Computed values

CdI2-type CoBr2 / rVV10 / cell volume V 73.94 Å³ / number of formula units Z 1
orthorhombic SrNi3B (strontium nickel boride) (No. 74) / MACE-MPA-0 (machine-learned potential) / unit-cell volume (Z = 4) 303.1 Å³
vacancy-ordered double perovskite Rb2HfCl6 / r2SCAN+rVV10 / cell volume 1009 Å³ / number of atoms in the cell 36 / volume per atom 28.02 Å³
hexagonal CsAlSi (cesium aluminum silicide) (No. 194) / vdW-DF / unit cell volume (6 atoms) 206.5 Å³
tetragonal MgZrIr2Sb2 (magnesium zirconium iridium antimonide) (No. 115) / r2SCAN / cell volume V 248.4 Å³ / number of formula units Z 2
rhombohedral Mg3CdS4 (magnesium cadmium sulfide) (No. 166) / optPBE-vdW / volume of the unit cell (hexagonal axes) 449.0 Å³ / number of atoms in the cell 24 / volume per atom 18.71 Å³
hexagonal TlHf3N2 (thallium hafnium nitride) (No. 194) / r2SCAN / cell volume V (Z = 2) 181.3 Å³ / volume per atom 15.11 Å³
tetragonal Ag2WS4 (silver tungsten sulfide) (No. 121) / r2SCAN+rVV10 / unit cell volume 335.4 Å³ / number of atoms in the cell 14